## La6BiAsO12 [R-3]
r2SCAN results
remark: doubtful: the cell and its end members may not have kept one structure
La3BiO6–La3AsO6 mixing energy (R-3 endmembers as reference): -18.67 meV atom⁻¹